Calculated properties

Q: What does mBJ give for InAl3As2P2 (No. 156) (ε = -1.5% along [11-20], all other strain components zero)?
A: The calculated band gap is 2.13 eV.

Task: estimate the r²SCAN result for Li4TcO4 (No. 2).
Answer: calculated band gap 1.82 eV

Q: What does HSE06 give for LiVO2(OH)2 (No. 4)?
A: The calculated band gap is 5.33 eV.

Task: estimate the HISS result for the (11-20) surface plane of Ba6Pd2Zn (No. 162) (15.7 Å thick film).
Answer: calculated band gap 0.00 eV

Q: What does HSE06+D3(BJ) give for AuGaSeTe (No. 160) (remark: doubtful: it relaxed to a cell whose proportions differ from the given one's by over 8%)?
A: The calculated band gap is 0.00 eV.

Q: What does revTPSS give for AgBr3 (R-3m)?
A: The calculated band gap is 0.32 eV.

Q: What does r2SCAN+U give for cubic CsFeO2?
A: The calculated band gap is 3.92 eV.

Task: estimate the HSE06 result for KNa4CuO2Se (No. 123) (ε = +3% along [001], all other strain components zero).
Answer: calculated band gap 2.67 eV